Calculated properties

compound & symmetry & theory & remark & result \\
\hline
Au6Cd8Al & R-3 & r²SCAN & - & total spin moment per formula unit 0.00 μB \\
iron scandium niobium oxide FeScNbO$_{6}$ & P1, triclinic & r2SCAN+U & - & total magnetic moment per formula unit 0.00 μB \\
gallium thorium nitride GaTh$_{2}$N$_{2}$ & P4/nmm, tetragonal & DFT-LDA & - & net moment 0.00 μB/formula unit \\
Mn-Co-Sn-Pb compound Mn$_{4}$Co$_{8}$SnPb$_{3}$ & Pm-3m, cubic & SCAN+rVV10 & another spin order may be lower & total magnetization 21.88 μB per formula unit \\
Zr-Pd compound ZrPd & P4/nmm, tetragonal & GGA-PBEsol & - & total magnetic moment 0.00 μB/formula unit \\
zirconium cobalt phosphide Zr$_{5}$Co$_{19}$P$_{12}$ & P-62m, hexagonal & r²SCAN & - & magnetic moment per formula unit 12.11 μB \\
cesium silver oxide CsAgO & I4/mmm, tetragonal & r²SCAN & - & net moment per formula unit 0.00 μB \\
Li3H(NH2)2 & C2 & HSE & - & total magnetic moment 0.00 μB/formula unit \\
Pt-Co-Pd-Ni compound PtCo$_{2}$PdNi$_{4}$ & P-4m2, tetragonal & GGA-PBEsol & another spin order may be lower & magnetic moment 6.91 μB/formula unit \\
V-Ir-Pd compound V$_{2}$IrPd & P4/mmm, tetragonal & r²SCAN & - & total spin moment 0.00 μB per formula unit \\
F$_{4}$Si & I-43m, cubic & GGA-PBE & - & total magnetization 0.00 μB per formula unit \\
Fe-Pd-Zn compound FePd$_{14}$Zn & Amm2, orthorhombic & r²SCAN & - & magnetic moment per formula unit 7.40 μB \\
Co2Al3 & I4/mmm & rSCAN & other calculations of this phase find no net moment & magnetic moment 1.16 μB/formula unit \\
samarium magnesium nickel boride Sm$_{4}$MgNi$_{2}$B$_{6}$ & R-3m, rhombohedral & r²SCAN & 4f moments left out & total spin moment per formula unit 0.00 μB \\
Co-Ir compound CoIr & P3m1, trigonal & PBEsol+SOC & another spin order may be lower & magnetic moment per formula unit 1.59 μB \\
zirconium oxide Zr$_{3}$O & R32, rhombohedral & r²SCAN & - & total spin moment 0.00 μB per formula unit \\
rubidium plutonium ruthenium oxide RbPuRuO$_{6}$ & Imma, orthorhombic & r2SCAN+U & - & total magnetic moment per formula unit 2.00 μB \\
indium sulfide In$_{2}$S$_{3}$ & Cc, monoclinic & HSE06+D3 & - & magnetic moment 0.00 μB per formula unit \\
BrTe$_{2}$Tl$_{5}$ & I4/mcm, tetragonal & GGA-PBE & - & magnetic moment per formula unit 0.00 μB \\
Ti-Nb-Rh-Au compound Ti$_{2}$NbRh$_{2}$Au$_{2}$ & I4/mmm, tetragonal & r²SCAN & the magnetic order is undecided & total magnetic moment 0.00 μB/formula unit \\
B$_{4}$O$_{12}$Si$_{3}$ & Cmc2$_{1}$, orthorhombic & r²SCAN & - & total magnetic moment 0.00 μB/formula unit \\
LiO$_{4}$SiV & Pnma, orthorhombic & HSE & the magnetic order is undecided & magnetic moment per formula unit 2.00 μB \\
samarium rhenium carbide Sm$_{3}$ReC & Pmmm, orthorhombic & r²SCAN & 4f moments left out & magnetic moment per formula unit 0.00 μB \\
Ti2CoGe2 & C2/m & r²SCAN & - & total spin moment per formula unit 0.00 μB \\
eta-Co$_{3}$NW$_{3}$ & - & r²SCAN & - & total spin moment 5.42 μB/formula unit \\
potassium thallium scandium telluride KTlSc$_{4}$Te$_{8}$ & R3m, rhombohedral & GGA-PBEsol & - & magnetic moment 0.00 μB/formula unit \\
As$_{3}$Fe$_{4}$GeLi$_{2}$ & P4mm, tetragonal & r²SCAN & - & magnetic moment 0.00 μB/formula unit \\
mercury zinc antimonide HgZn$_{3}$Sb$_{8}$ & P2$_{1}$, monoclinic & r2SCAN+rVV10 & - & total magnetization 0.00 μB per formula unit \\
Y2AcAg3O6 & P63/mcm & r²SCAN & - & magnetic moment 0.00 μB/formula unit \\
TlIn4Al6IrO18 & P312 & r2SCANh & - & net moment per formula unit 0.00 μB \\
sodium vanadium oxide Na$_{3}$V$_{5}$O$_{12}$ & P-1, triclinic & r2SCAN+U & - & total spin moment 4.0 μB per formula unit \\
FeKO$_{6}$Si$_{2}$ & C2, monoclinic & r2SCAN+U & - & net moment 0.00 μB/formula unit \\